Simulation summary

compound	symmetry	method	result
K2LuIrO6 (potassium lutetium iridium oxide)	Fm-3m	r²SCAN	imaginary part of the dielectric constant due to interband transitions at 3 eV 1.3; imaginary part of the dielectric constant due to interband transitions at 5 eV 0.21
Sc-Ni-Cu-Al compound ScNiCuAl	F-43m	r²SCAN	imaginary part of the dielectric constant due to interband transitions at 3 eV 8.4; imaginary part of the dielectric constant due to interband transitions at 5 eV 9.9
TiNiPtIn	F-43m	r²SCAN	imaginary part of the dielectric constant due to interband transitions at 0.5 eV 49; imaginary part of the dielectric constant due to interband transitions at 0.75 eV 46; imaginary part of the dielectric constant due to interband transitions at 1 eV 20; imaginary part of the dielectric constant due to interband transitions at 1.25 eV 15; imaginary part of the dielectric constant due to interband transitions at 1.5 eV 16; imaginary part of the dielectric constant due to interband transitions at 2 eV 21
Fe-Ga compound Fe5Ga3	Cmmm	r²SCAN	imaginary part of the dielectric constant due to interband transitions at 0.5 eV 75; imaginary part of the dielectric constant due to interband transitions at 0.75 eV 42; imaginary part of the dielectric constant due to interband transitions at 1 eV 31; imaginary part of the dielectric constant due to interband transitions at 1.25 eV 24; imaginary part of the dielectric constant due to interband transitions at 1.5 eV 21; imaginary part of the dielectric constant due to interband transitions at 2 eV 18
Ca-Rh-Au compound Ca6RhAu2	P-62m	r²SCAN	imaginary part of the dielectric constant due to interband transitions at 3 eV 4.4; imaginary part of the dielectric constant due to interband transitions at 5 eV 4.0
Ba2IrO3	Immm	r²SCAN	imaginary part of the dielectric constant due to interband transitions at 3 eV 2.9; imaginary part of the dielectric constant due to interband transitions at 5 eV 2.6
Zr3CSb	Cmcm	r²SCAN	imaginary part of the dielectric constant due to interband transitions at 3 eV 11; imaginary part of the dielectric constant due to interband transitions at 5 eV 10
Li-Pm-Bi compound Li3PmBi2	P-3m1	r²SCAN	imaginary part of the dielectric constant due to interband transitions at 0.5 eV 0.32; imaginary part of the dielectric constant due to interband transitions at 0.75 eV 0.08; imaginary part of the dielectric constant due to interband transitions at 1 eV 3.8; imaginary part of the dielectric constant due to interband transitions at 1.25 eV 8.7; imaginary part of the dielectric constant due to interband transitions at 1.5 eV 18; imaginary part of the dielectric constant due to interband transitions at 2 eV 15
AgNiSe2 (silver nickel selenide)	R-3m	r²SCAN	imaginary part of the dielectric constant due to interband transitions at 3 eV 6.6; imaginary part of the dielectric constant due to interband transitions at 5 eV 6.4
Ti2Ir3Zn	P4/mmm	r²SCAN	imaginary part of the dielectric constant due to interband transitions at 0.5 eV 19; imaginary part of the dielectric constant due to interband transitions at 0.75 eV 20; imaginary part of the dielectric constant due to interband transitions at 1 eV 20; imaginary part of the dielectric constant due to interband transitions at 1.25 eV 25; imaginary part of the dielectric constant due to interband transitions at 1.5 eV 29; imaginary part of the dielectric constant due to interband transitions at 2 eV 22
Sc-Nb-Zn compound ScNbZn17	R3m	r²SCAN	imaginary part of the dielectric constant due to interband transitions at 0.5 eV 73; imaginary part of the dielectric constant due to interband transitions at 0.75 eV 60; imaginary part of the dielectric constant due to interband transitions at 1 eV 35; imaginary part of the dielectric constant due to interband transitions at 1.25 eV 29; imaginary part of the dielectric constant due to interband transitions at 1.5 eV 29; imaginary part of the dielectric constant due to interband transitions at 2 eV 28
La-Cu compound LaCu	Cmcm	r²SCAN	imaginary part of the dielectric constant due to interband transitions at 3 eV 8.9; imaginary part of the dielectric constant due to interband transitions at 5 eV 5.1
Mg-Ta-Rh-Ir compound MgTaRhIr	I-4m2	r²SCAN	imaginary part of the dielectric constant due to interband transitions at 0.5 eV 25; imaginary part of the dielectric constant due to interband transitions at 0.75 eV 25; imaginary part of the dielectric constant due to interband transitions at 1 eV 21; imaginary part of the dielectric constant due to interband transitions at 1.25 eV 19; imaginary part of the dielectric constant due to interband transitions at 1.5 eV 19; imaginary part of the dielectric constant due to interband transitions at 2 eV 23
ordered Hf0.5Ti0.5P	P6_3mc	r²SCAN	imaginary part of the dielectric constant due to interband transitions at 0.5 eV 50; imaginary part of the dielectric constant due to interband transitions at 0.75 eV 44; imaginary part of the dielectric constant due to interband transitions at 1 eV 37; imaginary part of the dielectric constant due to interband transitions at 1.25 eV 27; imaginary part of the dielectric constant due to interband transitions at 1.5 eV 26; imaginary part of the dielectric constant due to interband transitions at 2 eV 17
Ba-Pd-Au compound BaPd5Au7	Imm2	r²SCAN	imaginary part of the dielectric constant due to interband transitions at 0.5 eV 96; imaginary part of the dielectric constant due to interband transitions at 0.75 eV 50; imaginary part of the dielectric constant due to interband transitions at 1 eV 28; imaginary part of the dielectric constant due to interband transitions at 1.25 eV 22; imaginary part of the dielectric constant due to interband transitions at 1.5 eV 19; imaginary part of the dielectric constant due to interband transitions at 2 eV 14
NdRuSi3 (neodymium ruthenium silicide)	I4mm	r²SCAN	imaginary part of the dielectric constant due to interband transitions at 3 eV 14; imaginary part of the dielectric constant due to interband transitions at 5 eV 11